First-principles data

Zn3Sn2ON4 [Cmc2_1] / r2SCAN meta-GGA / magnetic moment per formula unit 0.00 μB
CuFeBr2Cl2 [C2] / r2SCAN+U+rVV10 / magnetic moment per formula unit 0.00 μB